DFT results

crystal, space group, system, theory, result
(1 1 0) MgHf3N surface, Cmcm, thickness t = 6.3 Å, r2SCAN, mean NN distance 2.297 Å; slab thickness between the outermost nuclei 5.479 Å; shortest interatomic distance d_min 2.002 Å
CaCd2Zn2Te5, R3m, "+1.5% [0001] uniaxial strain, lateral dimensions fixed", HSE06, mean NN distance 2.771 Å; shortest Ca–neighbor distance in the first coordination shell 2.986 Å; d_max from Ca to its first coordination shell 3.154 Å
InAl3N3P, Pm, "-2.25% biaxial strain in (001), no Poisson relaxation", r2SCAN, mean NN distance 1.943 Å; shortest P–neighbor distance in the first coordination shell 2.228 Å; d_max from P to its first coordination shell 2.300 Å
CZTS, Ama2, "+2.4% [100] uniaxial strain, lateral dimensions fixed", r2SCAN, mean NN distance 2.318 Å; shortest S–neighbor distance in the first coordination shell 2.247 Å; d_max from S to its first coordination shell 2.536 Å
(11-20) CsScS2 surface, R3m, thickness t = 17.2 Å, HSE06, mean NN distance 2.735 Å; slab thickness between the outermost nuclei 17.41 Å; shortest interatomic distance d_min 2.411 Å
(1 0 0) Zr5FePt2 surface, Pbam, thickness t = 10.7 Å, r2SCAN, mean NN distance 2.524 Å; slab thickness between the outermost nuclei 9.567 Å; shortest interatomic distance d_min 2.234 Å
MnFe11Ir4, Pm-3m, "+1.6% biaxial strain in (001), no Poisson relaxation", r2SCAN, mean NN distance 2.568 Å; shortest Ir–neighbor distance in the first coordination shell 2.553 Å; d_max from Ir to its first coordination shell 2.596 Å
Ta2Nb5, -, "(0001) thin film, ~13 Å slab cut parallel to {111} of the cubic parent structure, with Ti occupying the outermost Ta sites", PBEsol, mean NN distance 2.702 Å; thickness d from the bottommost to the topmost atom 11.68 Å; separation between a replacement atom and the closest atom in the rest of the thin film 2.554 Å
MgZn3STe3, Amm2, "+2% [100] uniaxial strain, lateral dimensions fixed", HSE06, mean NN distance 2.574 Å; shortest Zn–neighbor distance in the first coordination shell 2.431 Å; d_max from Zn to its first coordination shell 2.706 Å
RbCrSe2O8, P-3, spins up-up-down, PBEsol, mean NN distance 1.803 Å
Zr2Si3Ge, Amm2, at the lattice parameters of W2Si3Ge, r2SCAN, mean NN distance 2.548 Å; mean bond length between the Zr site and its 10 nearest neighbours 2.691 Å
NiAg4Al5, P3m1, "-3% biaxial strain in (0001), no Poisson relaxation", r2SCAN, mean NN distance 2.643 Å; shortest Al–neighbor distance in the first coordination shell 2.416 Å; d_max from Al to its first coordination shell 2.794 Å
FeCoPd6, P4/mmm, "-2.25% biaxial strain in (001), no Poisson relaxation", PBEsol, mean NN distance 2.633 Å; shortest Co–neighbor distance in the first coordination shell 2.633 Å; d_max from Co to its first coordination shell 2.662 Å
hexagonal zirconium monoxide, P-62m, strained +5.4% in shear between [0001] and [1-100], r2SCAN, mean NN distance 2.164 Å; shortest O–neighbor distance in the first coordination shell 2.142 Å; d_max from O to its first coordination shell 2.323 Å
1T-niobium diselenide, P-3m1, strained +5.4% in shear between [11-20] and [0001], rVV10, mean NN distance 2.634 Å; shortest Se–neighbor distance in the first coordination shell 2.634 Å; d_max from Se to its first coordination shell 2.644 Å
Ti9Hg3CN2, P-3m1, at the lattice parameters of Ti9Zn3CN2, r2SCAN, mean NN distance 2.221 Å; mean bond length between the Hg site and its 12 nearest neighbours 2.904 Å
(1 1 0) La3AuS6 surface, P-1, thickness t = 3.6 Å, HSE06, mean NN distance 2.593 Å; slab thickness between the outermost nuclei 2.432 Å; shortest interatomic distance d_min 2.385 Å
Fe2AlB2, Cmmm, +3.6% shear strain between [100] and [001], PBEsol, mean NN distance 1.983 Å; shortest B–neighbor distance in the first coordination shell 1.742 Å; d_max from B to its first coordination shell 1.742 Å
CuHg2GaTe4, Cm, at the lattice parameters of CuHg2InTe4, r2SCAN, mean NN distance 2.693 Å; mean bond length between the Ga site and its 4 nearest neighbours 2.746 Å
Co2Pd2Ni3, R3m, "(11-20) surface, 6.4 Å film", r2SCAN, mean NN distance 2.404 Å; slab thickness between the outermost nuclei 5.606 Å; shortest interatomic distance d_min 2.263 Å
Ag2GeS3, Cmc21, "-3.6% [010] uniaxial strain, lateral dimensions fixed", HSE06, mean NN distance 2.291 Å; shortest Ag–neighbor distance in the first coordination shell 2.505 Å; d_max from Ag to its first coordination shell 2.562 Å